First-principles data

* Cd$_{15}$PbGe$_8$Si$_8$P$_{32}$ [P$\bar{4}$, no. 81]: DFT-HSE06 cell volume V (Z = 1) 1413 Å³, volume per atom 22.08 Å³
* LaPdPO [P4/nmm, no. 129]: DFT-r2SCAN unit cell volume 143.6 Å³, number of formula units Z 2
* In$_3$Se [R$\bar{3}$m, no. 166]: r2SCAN+rVV10 cell volume (hexagonal axes, Z = 3) 313.6 Å³, volume per atom 26.13 Å³
* RuCoPtSi$_6$ [Imm2, no. 44]: DFT-PBEsol conventional cell volume 260.6 Å³, number of formula units Z 2
* Sc3Te [Cmcm]: DFT-PBEsol unit cell volume (Z = 4) 364.9 Å³
* Zr$_2$RhP [Amm2, no. 38]: DFT-r2SCAN volume of the conventional unit cell (8 atoms) 141.9 Å³
* Hf2PtS2Te2Se2 [Cm]: rev-vdW-DF2 cell volume (18 atoms) 452.8 Å³, volume per atom 25.16 Å³
* In3GaPSb3 [R3m]: r2SCAN+D4 unit cell volume (hexagonal axes, 24 atoms) 739.7 Å³
* HgGeSb2 [R3m]: DFT-PBEsol volume of the conventional unit cell (hexagonal axes) 380.0 Å³, number of formula units Z 3, volume per atom 31.67 Å³
* UHf$_3$C$_4$ [I$\bar{4}$3m, no. 217]: DFT-r2SCAN volume of the conventional unit cell (64 atoms) 845.4 Å³
* GaAlAsSb [P3m1]: PBE+D3 volume of the conventional unit cell 106.5 Å³, number of atoms in the cell 4
* NaCoFeO4 [Pc]: r2SCAN+U unit-cell volume (Z = 2) 153.6 Å³